{"compound": "K2VBr4Cl2", "space_group": "C2/m", "method": "r2SCAN+U+rVV10", "electron mass (at 15° from the normal to the bc plane) [m_e]": 2.4, "electron mass (across that direction) [m_e]": 3.2}